Simulation summary

| Formula | Space group | Theory | Result |
|---|---|---|---|
| monoclinic KLiMo4Nd2O16 | #15 | r²SCAN | quadrupole coupling size (Li) 0.145 MHz; highest NQR line (Li) 0.074 MHz |
| orthorhombic Ga2Sn2Sr3 | #71 | r²SCAN | calculated band gap 0.0 eV |